When NiTa (P4/nmm) (compare: mixture) is calculated with PBEsol, the V_0 (PBEsol) is 14.07 Å3/atom and the PBEsol formation energy is -0.259 eV per atom. We ran PBEsol on YTaPt2Sn2 (I-42d) (compare: mixture) and found that its V_0 (PBEsol) is 21.43 Å3/atom and its PBEsol formation energy is -0.841 eV per atom.